Simulation summary

Ti3Ag (space group P4/nmm) was studied in r2SCAN, where its per-atom electron population of the occupied Ti(3d) states equals 2.9, its barycentre of the filled part of the Ti 3d band referenced to the Fermi energy equals -1.20 eV, its per-atom electron population of the occupied Ag(4d) states equals 9.8 and its barycentre of the filled part of the Ag 4d band referenced to the Fermi energy equals -5.06 eV.
Mg$_2$Rh$_5$GeB$_2$ (space group P4/mbm, no. 127) was studied in r²SCAN with spin–orbit coupling (remark: The undoped crystal's own electrons and holes change the coefficient by 10 μV/K or more up to 10²⁰ per cm³ at 300 K, up to 10²⁰ at 600 K and up to 10²¹ at 900 K, and the second set's often at heavier doping and lower temperature too. Those values hang on the overlap, and on giving electrons and holes the same relaxation time. r2SCAN can close a real gap), where its σ/τ (undoped, 300 K) equals 150 ×10¹⁸ per Ω m s, its σ/τ (undoped, 600 K) equals 150 ×10¹⁸ per Ω m s and its σ/τ (undoped, 900 K) equals 160 ×10¹⁸ per Ω m s.